[r²SCAN+rVV10] amorphous Sn60Zn40 oxide (remark: a learned potential made the glass): harmonic heat capacity (100 K) = 0.177 J/(g K), harmonic heat capacity (150 K) = 0.260 J/(g K), harmonic heat capacity (200 K) = 0.325 J/(g K), harmonic heat capacity (250 K) = 0.372 J/(g K), harmonic heat capacity (300 K) = 0.407 J/(g K), harmonic heat capacity (400 K) = 0.450 J/(g K)
[r²SCAN+rVV10] amorphous As5Te50Se45 (remark: a learned potential made the glass): harmonic heat capacity (500 K) = 0.239 J/(g K), harmonic heat capacity (600 K) = 0.240 J/(g K)
[r²SCAN+rVV10] amorphous Si67N17H16 at 2.361 g/cm³ (remark: a learned potential made the glass): harmonic heat capacity (500 K) = 0.949 J/(g K), harmonic heat capacity (600 K) = 0.996 J/(g K)
[r²SCAN] amorphous Co56P19Ge14Zr11 (remark: a learned potential made the glass): harmonic heat capacity (500 K) = 0.406 J/(g K), harmonic heat capacity (600 K) = 0.411 J/(g K)
[r²SCAN+rVV10] amorphous 90.5Ta2O5-9.5HfO2 (mol%) (remark: a learned potential made the glass): harmonic heat capacity (100 K) = 0.125 J/(g K), harmonic heat capacity (150 K) = 0.184 J/(g K), harmonic heat capacity (200 K) = 0.229 J/(g K), harmonic heat capacity (250 K) = 0.264 J/(g K), harmonic heat capacity (300 K) = 0.290 J/(g K), harmonic heat capacity (400 K) = 0.325 J/(g K)
[r²SCAN+rVV10] amorphous Ge20Te74Se6 (remark: a learned potential made the glass): harmonic heat capacity (500 K) = 0.217 J/(g K), harmonic heat capacity (600 K) = 0.218 J/(g K)
[r²SCAN+rVV10] amorphous 46La2O3-23.4ZrO2-17.5HfO2-13.1TiO2 (mol%) (remark: a learned potential made the glass): harmonic heat capacity (100 K) = 0.168 J/(g K), harmonic heat capacity (150 K) = 0.241 J/(g K), harmonic heat capacity (200 K) = 0.293 J/(g K), harmonic heat capacity (250 K) = 0.329 J/(g K), harmonic heat capacity (300 K) = 0.353 J/(g K), harmonic heat capacity (400 K) = 0.383 J/(g K)
[r²SCAN+rVV10] amorphous C75B25 at 3.028 g/cm³ (remark: a learned potential made the glass; the glass is under strong stress): harmonic heat capacity (100 K) = 0.0792 J/(g K), harmonic heat capacity (150 K) = 0.214 J/(g K), harmonic heat capacity (200 K) = 0.389 J/(g K), harmonic heat capacity (250 K) = 0.578 J/(g K), harmonic heat capacity (300 K) = 0.764 J/(g K), harmonic heat capacity (400 K) = 1.09 J/(g K)
[r²SCAN+rVV10] amorphous 25.8Ta2O5-41.5HfO2-32.7GeO2 (mol%) (remark: a learned potential made the glass): harmonic heat capacity (500 K) = 0.374 J/(g K), harmonic heat capacity (600 K) = 0.388 J/(g K)
[r²SCAN+rVV10] amorphous 72SiO2-28BaO (mol%) (remark: a learned potential made the glass): harmonic heat capacity (100 K) = 0.225 J/(g K), harmonic heat capacity (150 K) = 0.320 J/(g K), harmonic heat capacity (200 K) = 0.397 J/(g K), harmonic heat capacity (250 K) = 0.459 J/(g K), harmonic heat capacity (300 K) = 0.512 J/(g K), harmonic heat capacity (400 K) = 0.590 J/(g K)
[r²SCAN+rVV10] amorphous 70.5ZnO-25.9SnO2-3.6Al2O3 (mol%) (remark: a learned potential made the glass): harmonic heat capacity (100 K) = 0.206 J/(g K), harmonic heat capacity (150 K) = 0.299 J/(g K), harmonic heat capacity (200 K) = 0.370 J/(g K), harmonic heat capacity (250 K) = 0.422 J/(g K), harmonic heat capacity (300 K) = 0.460 J/(g K), harmonic heat capacity (400 K) = 0.507 J/(g K)
[r²SCAN] amorphous Co55Fe25B10Ti10 (remark: a learned potential made the glass): harmonic heat capacity (100 K) = 0.239 J/(g K), harmonic heat capacity (150 K) = 0.329 J/(g K), harmonic heat capacity (200 K) = 0.379 J/(g K), harmonic heat capacity (250 K) = 0.409 J/(g K), harmonic heat capacity (300 K) = 0.427 J/(g K), harmonic heat capacity (400 K) = 0.447 J/(g K)
[r²SCAN+rVV10] amorphous B27N27H24Si22 (2.616 g/cc) (remark: a learned potential made the glass; the glass is under strong stress): harmonic heat capacity (500 K) = 1.26 J/(g K), harmonic heat capacity (600 K) = 1.39 J/(g K)
[r²SCAN+rVV10] amorphous Sb17As13Te70 (remark: a learned potential made the glass): harmonic heat capacity (100 K) = 0.174 J/(g K), harmonic heat capacity (150 K) = 0.191 J/(g K), harmonic heat capacity (200 K) = 0.198 J/(g K), harmonic heat capacity (250 K) = 0.202 J/(g K), harmonic heat capacity (300 K) = 0.204 J/(g K), harmonic heat capacity (400 K) = 0.206 J/(g K)
[r²SCAN+rVV10] amorphous Hf0.58Sc0.23Si0.14Al0.05O0.744N0.744 (remark: a learned potential made the glass): harmonic heat capacity (500 K) = 0.382 J/(g K), harmonic heat capacity (600 K) = 0.398 J/(g K)
[r²SCAN+rVV10] amorphous Sb38S24Te24Se14 (remark: a learned potential made the glass): harmonic heat capacity (500 K) = 0.257 J/(g K), harmonic heat capacity (600 K) = 0.258 J/(g K)